Calculated properties

1. tetragonal Ag2InGaSe4 [I-4, tetragonal], negative charge carriers (e⁻): HSE06 + SOC S (600 K, doping 1e+18 cm⁻³) -309 uV/K, S (600 K, doping 1e+19 cm⁻³) -136 uV/K, S (600 K, doping 1e+20 cm⁻³) -43 uV/K